4H-SnS₂ in #186 | r²SCAN+D3(BJ) | unit cell volume 137.9 Å³ | number of atoms in the cell 6
CaAsF in Cmcm | vdW-DF3-opt2 | unit cell volume (12 atoms) 217.8 Å³
niobium oxide (Nb₂O₅) in #10 | r²SCAN | unit cell volume 342.7 Å³ | number of formula units Z 4
ZnSnSbP in Cc | r²SCAN+rVV10 | unit cell volume 421.9 Å³ | number of atoms in the cell 16 | volume per atom 26.37 Å³